{"compound": "tetragonal DyAuIn₂", "space_group": "I4/mmm", "method": "r2SCAN with the coupling to phonons", "Sommerfeld coefficient γ in r2SCAN [mJ/(mol K²)]": 3.84}
{"compound": "orthorhombic Pr₂Cu₂Sn₃", "space_group": "Cmcm", "method": "r2SCAN with the coupling to phonons", "Sommerfeld coefficient γ in r2SCAN [mJ/(mol K²)]": 4.83}